Simulation summary

r2SCAN+rVV10 gives a film of Pd₇Se₄ (100) on Ag (111) a work of separation (WoS) of 1.88 J/m^2 and a minimum interfacial distance of 2.57 Å.

r2SCAN+rVV10 gives a film of TiW (110) [bcc (110)] on Rb₂PtS₂ (011) (remark: this method failed a lab check: work of separation) a work of separation (WoS) of 1.43 J/m^2.

r2SCAN+rVV10 gives a film of TaAs₂ (201̄) on CrB (111) a work of separation (WoS) of 2.44 J/m^2, a minimum interfacial distance of 2.18 Å and a Φ(film) − Φ(substrate) of 0.327 eV.

r2SCAN+rVV10 predicts that a film of Ti₈Se₃ (001) on CoAl (110) has a work of separation (WoS) of 3.15 J/m^2, a minimum interfacial distance of 2.18 Å and a Φ(film) − Φ(substrate) of -1.29 eV.

r2SCAN+rVV10 gives Ir(001) on CaWO4(112) (scheelite structure) (remark: this method failed a lab check: a work of adhesion's change between two substrates) an interfacial cleavage energy of 1.03 J/m^2, a work of adhesion (capped at twice the metal surface energy) of 1.03 J/m^2 and a Young's contact angle of 135 °.

r2SCAN+rVV10 predicts that a film of RbSmO₂ (101̄4) on GdTaO₄ (010) has a work of separation (WoS) of 0.929 J/m^2, a minimum interfacial distance of 2.30 Å and an interface dipole potential step ΔV of -2.93 eV.

r2SCAN+rVV10 gives a film of Zn₂PN₃ (100) on Ba₂ZrO₄ (110) a work of separation (WoS) of 1.30 J/m^2, a minimum interfacial distance of 1.93 Å and an interface dipole potential step ΔV of 0.96 eV.

r2SCAN+rVV10 gives a film of TaMoN (001) on TiGe₂ (111) a work of separation (WoS) of 1.43 J/m^2, a minimum interfacial distance of 2.65 Å and a Φ(film) − Φ(substrate) of -1.77 eV.